Simulation summary

1. P4/nmm SnO(001) on Amm2 SrNb6O16(010): r2SCAN+rVV10 work of separation 0.54 J m⁻², shortest interfacial contact distance 2.12 Å, interface dipole potential step ΔV -1.28 eV
2. Na3Sc2InSe6 (space group C2/m, #12): r2SCAN volume per atom 23.4 Å^3/atom
3. KNa2BiBr6 (space group R3, #146): r2SCAN lowest Γ-point phonon frequency excluding acoustic modes (imaginary reported as negative) 43.12 cm-1, relative permittivity εr (electronic contribution, averaged over directions) 3.204, directionally averaged long-wavelength refractive index 1.790, Δn (ne − no) -0.011
4. Re(0001)/LaAlO3(11−20) interface: r2SCAN+rVV10 with HSE06 band edges n-SBH 1.49 eV
5. LuV2O6 (space group P-1, #2): r2SCAN+U incompressibility 110 GPa
6. C6H8B2Te4 (space group P-1), at 0.5 GPa: LDA calculated Eg 1.38 eV
7. Ga3AlAs2Sb2 (space group R3m, #160): GAM (remark: without LO-TO splitting) top zone-centre optical mode 329 cm-1
8. BaPt2In (space group R-3m): r2SCAN free-carrier plasma energy without interband screening 4.77 eV, lowest bare plasma energy over all polarisations 2.05 eV, energy of the lowest plasmon mode 9.77 eV, Q_LSP (−ε′/ε″) at 633 nm 0.44, fraction of incident sunlight absorbed by an opaque specimen 42 %